When Cd2Ge2AsP3 (C2, no. 5) is calculated with r²SCAN, the unit cell volume is 369.9 Å³ and the number of formula units Z is 2.
We ran r2SCANh on La4As2O9 (P1, no. 1) and found that its cell volume V is 297.8 Å³ and its number of formula units Z is 1.
When Ti2O3F (P4/mmm, no. 123) is calculated with r2SCAN+rVV10, the unit cell volume (6 atoms) is 62.46 Å³.
When MoSi2-type Au2Al (I4/mmm, no. 139) is calculated with r2SCAN+D3(BJ)-ATM, the unit cell volume is 97.44 Å³, the number of formula units Z is 2 and the volume per atom is 16.24 Å³.
We ran PBEsol+D3(BJ) on SbP (R3m, no. 160) and found that its cell volume (hexagonal axes, Z = 3) is 127.1 Å³.
When Pt3Cu (P-6m2, no. 187) is calculated with EAM (force field), the volume of the conventional unit cell is 56.02 Å³ and the number of atoms in the cell is 4.
We ran vdW-DF-cx on gamma-Si3N4 and found that its unit cell volume is 473.1 Å³, its number of formula units Z is 8 and its volume per atom is 8.447 Å³.
When K2MoO4 (C2/m, no. 12) is calculated with HSE, the conventional cell volume (28 atoms) is 521.4 Å³.
We ran r²SCAN on Ag2Zn2Sn (P4/mbm) and found that its unit-cell volume (10 atoms) is 181.8 Å³ and its volume per atom is 18.18 Å³.
We ran r²SCAN on Ti4Nb11Cu (P-43m, no. 215) and found that its unit-cell volume is 277.9 Å³, its number of atoms in the cell is 16 and its volume per atom is 17.37 Å³.
We ran r2SCAN+D3(BJ) on Ca2SnO4 (Pbam, no. 55) and found that its unit cell volume (14 atoms) is 180.2 Å³.
When IrCu4Al5 (P4/mmm) is calculated with HSE, the unit cell volume (Z = 1) is 133.0 Å³.
We ran GGA-PBEsol on Ni5InAs (P4/mmm) and found that its cell volume (Z = 1) is 88.71 Å³.
When Cd2PI (P3m1, no. 156) is calculated with PET-OMAD-S+D3(BJ) (machine-learned potential), the conventional cell volume is 117.5 Å³, the number of atoms in the cell is 4 and the volume per atom is 29.38 Å³.
We ran HSE06+D3 on ottemannite Sn2S3 (Pnma, no. 62) and found that its cell volume V (Z = 4) is 445.2 Å³ and its volume per atom is 22.26 Å³.
When AlNb3O6 (P63/mcm) is calculated with r²SCAN, the unit-cell volume (Z = 2) is 218.4 Å³.
We ran r²SCAN on GaGe3N5 (C2/m, no. 12) and found that its unit cell volume (36 atoms) is 475.2 Å³ and its volume per atom is 13.20 Å³.
We ran PET-OMat-S (machine-learned potential) on α-MoSi2 (I4/mmm, no. 139) and found that its unit cell volume (Z = 2) is 81.38 Å³ and its volume per atom is 13.56 Å³.
When Ni4ZnCuAl2 (Cmmm) is calculated with N12, the unit cell volume (Z = 2) is 183.2 Å³.
When Rb4ScPu3S8 (R-3m, no. 166) is calculated with r2SCAN+rVV10, the unit-cell volume (hexagonal axes, 48 atoms) is 1308 Å³ and the volume per atom is 27.25 Å³.
When MnCo10Al9 (P21/m, no. 11) is calculated with r²SCAN, the unit-cell volume is 456.0 Å³ and the number of atoms in the cell is 40.
When LuTlTe2 (R-3m, no. 166) is calculated with PET-OMAD-S (machine-learned potential), the cell volume (hexagonal axes, 12 atoms) is 381.2 Å³ and the volume per atom is 31.76 Å³.
When GaAl2P2N (Imm2) is calculated with r²SCAN, the unit cell volume (12 atoms) is 201.4 Å³.
We ran r²SCAN on Li8Se3S (Pm-3m, no. 221) and found that its cell volume V is 209.1 Å³, its number of formula units Z is 1 and its volume per atom is 17.42 Å³.
When Pb2ZrTiO6 (P4mm, no. 99) is calculated with GGA-PBEsol, the cell volume is 135.3 Å³, the number of atoms in the cell is 10 and the volume per atom is 13.53 Å³.
We ran r²SCAN on V2GaN (P63/mmc, no. 194) and found that its unit cell volume is 93.28 Å³ and its number of formula units Z is 2.
We ran BEEF-vdW on Ti3NbCu2 (P4/mmm, no. 123) and found that its unit cell volume is 94.40 Å³, its number of formula units Z is 1 and its volume per atom is 15.73 Å³.
We ran r²SCAN on Na26ScNb7O32 (P1) and found that its conventional cell volume (66 atoms) is 799.9 Å³.
We ran r²SCAN on SnGe2STe2 (P3m1, no. 156) and found that its unit cell volume is 164.0 Å³ and its number of formula units Z is 1.
We ran bond-order (force field) on Cd2SeTe (P3m1) and found that its unit cell volume is 122.7 Å³ and its number of atoms in the cell is 4.
When ScAgSe2 (P-3m1) is calculated with AM05, the cell volume is 83.64 Å³, the number of atoms in the cell is 4 and the volume per atom is 20.91 Å³.
When FeVF8 (C2/m, no. 12) is calculated with r2SCAN+U, the cell volume V is 604.8 Å³, the number of atoms in the cell is 40 and the volume per atom is 15.12 Å³.